Calculated properties

We ran r2SCAN meta-GGA on Sc5Rh6Cu (space group Immm) and found that its E_above_hull is 0.0 meV per atom, its cohesive energy is 5.64 eV atom⁻¹, its electronic DOS g(E_F) is 0.30 per eV per atom, its band value of the electronic specific heat coefficient is 8.6 mJ/(mol K²) and its theoretical density is 7.94 g/cm^3.

We ran r2SCAN meta-GGA on CaZr2Rh3 (space group P4/mmm) and found that its E_above_hull is 1 meV per atom, its cohesive energy is 5.74 eV atom⁻¹, its electronic DOS g(E_F) is 0.52 per eV per atom, its band value of the electronic specific heat coefficient is 7.26 mJ/(mol K²) and its theoretical density is 7.84 g/cm^3.

When SrVTeO6 (space group P312) is calculated with r2SCAN meta-GGA, the isochoric molar heat capacity at 50 K is 29.7 J/(mol K), the isochoric molar heat capacity at 100 K is 70.2 J/(mol K), the isochoric molar heat capacity at 200 K is 131.4 J/(mol K), the isochoric molar heat capacity at 298 K is 167.4 J/(mol K), the isochoric molar heat capacity at 600 K is 206.1 J/(mol K) and the isochoric molar heat capacity at 1000 K is 217.8 J/(mol K).

When CaGaBi2 (space group P4/nmm, #129) is calculated with r2SCAN+rVV10, the E_above_hull is 106 meV per atom, the cohesive energy is 2.98 eV atom⁻¹, the electronic DOS g(E_F) is 0.34 per eV per atom, the band value of the electronic specific heat coefficient is 3.20 mJ/(mol K²), the theoretical density is 7.89 g/cm^3 and the formation enthalpy with spin-orbit coupling is -0.368 eV atom⁻¹.